{"formula": "IrNi", "sg": "I41/amd", "xc": "LDA", "unit cell volume (8 atoms) [Å³]": 96.52}
{"formula": "Ti3Ni4Al2", "sg": "P-3m1", "xc": "r²SCAN", "unit cell volume (Z = 1) [Å³]": 116.5}
{"formula": "Cs2CoCl4F2", "sg": "I4/mmm", "xc": "GGA-PBEsol", "remark": "doubtful", "unit cell volume [Å³]": 470.8, "number of formula units Z": 2, "volume per atom [Å³]": 26.16}
{"formula": "Ni7PtAl4", "sg": "Pm", "xc": "MACE-MPA-0 (machine-learned potential)", "cell volume (Z = 1) [Å³]": 144.1}
{"formula": "InGa4Sb5", "sg": "Cm", "xc": "GGA-PBEsol", "conventional cell volume [Å³]": 596.3, "number of atoms in the cell": 20, "volume per atom [Å³]": 29.82}
{"formula": "Pd9Ga2Sn", "sg": "P4/mmm", "xc": "r²SCAN", "volume of the unit cell (Z = 1) [Å³]": 181.4}
{"formula": "RuSi", "sg": "Immm", "xc": "LDA", "unit cell volume [Å³]": 104.1, "number of atoms in the cell": 8}
{"formula": "CaAg2Si2", "sg": "Fmmm", "xc": "GGA-PBEsol", "unit cell volume (20 atoms) [Å³]": 370.6}